Simulation summary

InLaSe2 [R-3m] / optPBE-vdW / cell volume V (hexagonal axes) 391.6 Å³ / number of atoms in the cell 12 / volume per atom 32.63 Å³
SrBaO2 [R-3m] / GGA-PBEsol / unit cell volume (hexagonal axes) 307.4 Å³ / number of formula units Z 3
WHfSi4 [F222] / GGA-PBEsol / volume of the conventional unit cell (Z = 4) 349.6 Å³
HfTeSe [C2/m] / rVV10 / volume of the conventional unit cell 345.9 Å³ / number of formula units Z 4 / volume per atom 28.83 Å³
Al2ZnAu7 [I4/mmm] / r²SCAN / volume of the unit cell (20 atoms) 354.2 Å³ / volume per atom 17.71 Å³
NiPd3Co4 [Immm] / EAM (force field) / unit cell volume 203.4 Å³ / number of atoms in the cell 16
Ga3InTeSe3 [P3m1] / PBE+D3(BJ) / unit-cell volume 216.0 Å³ / number of formula units Z 1
BiSbSe3 [Pnma] / SevenNet-l3i5+D3(BJ) (machine-learned potential) (remark: doubtful: it relaxed to a cell whose proportions differ from the given one's by over 8%) / cell volume V 538.5 Å³ / number of formula units Z 4 / volume per atom 26.93 Å³
RhAsPo [P213] / r²SCAN / unit cell volume 253.1 Å³ / number of formula units Z 4
GaInO3 [Cmc21] / HSE06+D3(BJ) / unit-cell volume 243.9 Å³ / number of atoms in the cell 20
Al3InO6 [Cm] / MACE-MPA-0 (machine-learned potential) / volume of the unit cell 207.9 Å³ / number of formula units Z 2 / volume per atom 10.40 Å³
CuNpCsS3 [Cmcm] / MACE-MPA-0 (machine-learned potential) / volume of the unit cell 647.0 Å³ / number of atoms in the cell 24